AlF₇GaNa (space group Imma, No. 74) by r²SCAN → total magnetic moment 0.00 μB per formula unit
Co₂La₂S₅ (space group R-3m, No. 166) by r2SCAN+rVV10 → total magnetic moment 0.00 μB per formula unit
AlIn₃O₆ (space group Ia-3, No. 206) by HSE06 → total magnetic moment 0.00 μB per formula unit
As₂Ba₂Hg (space group Cmc2₁, No. 36) by r2SCAN+rVV10 → total magnetic moment 0.00 μB per formula unit
CoIrPtRu (space group P4mm, No. 99) by GGA-PBEsol (remark: another spin order may be lower) → total magnetic moment 1.59 μB per formula unit
FeHfSb (space group Pnma, No. 62) by r²SCAN → total magnetic moment 0.00 μB per formula unit
BiMnNi₂ (space group Pmmn, No. 59) by r2SCAN+rVV10 → total magnetic moment 0.00 μB per formula unit
Ba₂Ca₂Rh (space group C2/m, No. 12) by r2SCAN+rVV10 → total magnetic moment 0.22 μB per formula unit
HHgSc (space group P4/nmm, No. 129) by GGA-PBEsol → total magnetic moment 0.00 μB per formula unit
Cd₂SSe (space group P3m1, No. 156) by HSE06 → total magnetic moment 0.00 μB per formula unit
InTe₄Y₂ (space group R-3m, No. 166) by vdW-DF3-opt2 → total magnetic moment 0.00 μB per formula unit
Co3Ni4Pt (space group P2/m) by GGA-PBEsol (remark: another spin order may be lower) → total magnetic moment 8.05 μB per formula unit
Cl₄NaV (space group C2/c, No. 15) by r2SCAN+U+rVV10 → total magnetic moment 2.00 μB per formula unit
CsAgBr2 (space group Cmcm) by optB86b-vdW → total magnetic moment 0.00 μB per formula unit
Y2PtAs2 (space group P63mc) by r²SCAN → total magnetic moment 0.00 μB per formula unit
CrFeP₂Sr (space group I-4m2, No. 119) by r²SCAN → total magnetic moment 0.00 μB per formula unit